Q: What does GW (G0W0@r2SCAN) give for barium hexafluoroiridate(IV) (BaIrF₆) (R-3)?
A: The energy separation between the spin-up and spin-down valence band maxima is 0.27 eV, the magnitude of the conduction-band-edge exchange splitting is 2.88 eV, the spectral weight of the quasiparticle peak at the VBM is 0.77 and the QP weight at the CBM is 0.76.